HSE06 predicts that Pu4PI5 (space group C2/m, #12) has a calculated Eg (one spin channel) of 2.89 eV.
HSE06 predicts that Ba2CeScO6 (space group I4/m, #87) has a calculated Eg (one spin channel) of 4.54 eV.
HSE06 gives CuMn4GaSe8 (space group F-43m, #216) a calculated Eg (one spin channel) of 0.83 eV.
HSE06 gives cubic NaMn7O12 a calculated Eg (one spin channel) of 4.27 eV.
HSE06 gives Cu2MnTi3(PO4)6 (space group P1, #1) a calculated Eg (one spin channel) of 2.78 eV.
HSE06 predicts that Pu3Cl3F5 (space group P-62m, #189) has a calculated Eg (one spin channel) of 6.43 eV.
HSE06 gives TaFeNiAl (space group F-43m, #216) a calculated Eg (one spin channel) of 1.25 eV.
HSE06 gives MgCr4S8 (space group F-43m) a calculated Eg (one spin channel) of 2.72 eV.
HSE06 predicts that Sr3Fe2TiO9 (space group P4/mmm, #123) has a calculated Eg (one spin channel) of 1.87 eV.
HSE06 predicts that BaAc2Mn2O7 (space group I4/mmm) has a calculated Eg (one spin channel) of 4.80 eV.
HSE06 gives Mn2CrVSe6 (space group R3, #146) a calculated Eg (one spin channel) of 2.20 eV.
HSE06 predicts that Na3Mn2InSe6 (space group C2/m, #12) has a calculated Eg (one spin channel) of 2.46 eV.
HSE06 predicts that KCr2F12 (space group P-1, #2) has a calculated Eg (one spin channel) of 4.08 eV.